crystal	symmetry	case	theory	remark	result
nickel monoaluminide (110) in contact with baddeleyite-type zirconia(111)	-	-	r2SCAN+rVV10 with HSE06 band edges	-	electron barrier 1.22 eV
Ag2Ba2S2Se	C2/m	(001) biaxial strain, ε∥ = +3%, ε⊥ = 0	DSH	-	calculated smallest direct gap 2.625 eV
CaNi4Cu	P-6m2	-	r²SCAN	-	absorption of a small sphere in water (400 to 700 nm) 19 μm²/μm³; absorption of a small sphere in water (700 to 1350 nm) 4.4 μm²/μm³
GaSiSe	R-3m	-	r2SCAN+rVV10 and r2SCAN	-	electron Frohlich coupling 0.182; electron polaron binding 5.2 meV; electron polaron mass 0.15 m_e; hole Frohlich coupling 0.331; hole polaron binding 9.6 meV; hole polaron mass 0.29 m_e
SrSc2In3	P4/mmm	-	r²SCAN	-	states at the Fermi level 0.65 per eV per atom
Lu0.1Bi0.9VO4	I41/a	random alloy	r²SCAN	-	mixing energy 2.0 meV/atom; interaction parameter 0.135 eV per shared site; density 7.06 g/cm³; volume above Vegard's law 0.0 %
V2MnB2	P4/mbm	-	r²SCAN	-	interband ε2 (3 eV) 21; interband ε2 (5 eV) 11
h-BN	P63/mmc	Be on B's site next to C on B's site	r²SCAN	-	binding energy (positive if they attract) (Be_B(-1) + C_B(+1) → Be_B–C_B(0)) 1.42 eV; binding energy (positive if they attract) (Be_B(-1) + C_B(0) → Be_B–C_B(-1)) 0.23 eV
RhAgSe4	P2/m	-	r²SCAN	-	interband onset 0.44 eV; sunlight absorbed by an opaque piece 51 %; width of hyperbolic range 0.00 eV; mean interband ε2 from 800 to 2500 nm 18
ScMgGe2	P4/mmm	-	r2SCAN+D3(BJ)-ATM	-	formation energy -0.46 eV per atom
RhSc2	Fddd	-	r²SCAN	-	mean Bader charge (Sc) 1.23 e; mean Bader charge (Rh) -2.46 e
Sn2Zn3O7	Cmc21	neutral H_i, pure-element reservoirs, 48-atom supercell	N12	doubtful: it includes the strain energy of another functional's geometry	formation energy 0.51 eV
Ba8As5	C2/m	-	r2SCAN+rVV10	-	electrons per atom (filled shells, Ba 5p) 6.0; band centre from the Fermi level (filled shells, Ba 5p) -13.85 eV; electrons per atom (filled shells, As 4s) 1.8; band centre from the Fermi level (filled shells, As 4s) -9.35 eV; electrons per atom (filled shells, As 4p) 5.0; band centre from the Fermi level (filled shells, As 4p) -1.41 eV
W3Sc on amorphous SiO2	-	-	r2SCAN with HSE06 band edges	a learned potential made the glass; doubtful	hole barrier 5.738 eV
Al3Ga2Ba5Ge	P-6m2	-	r²SCAN	-	colour CIELAB (L*) 76; colour CIELAB (a*) 2; colour CIELAB (b*) 3; colour CIELAB (C*) 4
SbN2Se2	C2/m	-	r2SCAN+rVV10	-	volume 25.1 Å³ per atom
AlGa4In2P7	R3m	pressure: 1.5 GPa	r²SCAN	-	volume 21.4 Å³ per atom
Sn6SrBa	R-3m	-	r²SCAN	-	interband ε2 (0.5 eV) 109; interband ε2 (0.75 eV) 61; interband ε2 (1 eV) 44; interband ε2 (1.25 eV) 35; interband ε2 (1.5 eV) 28; interband ε2 (2 eV) 24
InSiTe	R-3m	In vacancy, in the growth that favours it most	r2SCAN+rVV10 with HSE06 band edges	-	formation energy with Fermi level at valence band top (charge +2) 2.47 eV; formation energy with Fermi level at valence band top (charge +1) 1.85 eV; formation energy with Fermi level at valence band top (charge 0) 1.61 eV; formation energy with Fermi level at valence band top (charge -1) 1.78 eV
InMgLa4	C2/m	-	r²SCAN	-	calculated band gap 0.00 eV
AcSBr	P4/nmm	+1.2% uniaxial strain along [001]	PBEsol	-	calculated band gap 3.04 eV
In2Li2SiSe6	Cc	Cr_Li, Wyckoff site 4a, (x, y, z) = (0, 0.1, 0), atomic chemical potentials minimizing the defect formation energy	r2SCAN+rVV10 with HSE06 band edges	-	formation energy with Fermi level at valence band top (charge -3) 9.73 eV
VTaCa2O6	P21/c	-	r2SCAN+U	-	quadrupole coupling size (Ta) 815 MHz; highest NQR line (Ta) 166 MHz; field gradient Vzz (V) -8.98 ×10²¹ V/m²; field gradient's asymmetry (V) 0.18; quadrupole coupling size (V) 11.3 MHz; highest NQR line (V) 2.41 MHz
IrK2Rb3O6	C2/m	193Ir Mössbauer spectrum	r²SCAN	-	isomer shift against Ir metal (Ir) 1.40 mm/s